DFT results

Calculations on Cu2FeF6 (space group P21/c, no. 14) with r2SCAN+U yield a computed least direct gap of 0.68 eV.

With r2SCAN meta-GGA, we obtain for Cu2Al2Se3S (space group C2, no. 5) a computed least direct gap of 1.67 eV.

With HSE06 hybrid DFT, we obtain for Cs3NbF7 (space group Cm, no. 8) a computed least direct gap of 2.20 eV.

Calculations on ScSbTe3 (space group R3m) with HSE06+D3 yield a computed least direct gap of 0.76 eV, a density of 6.31 g/cm³ and an energy above competing phases of 13 meV/atom.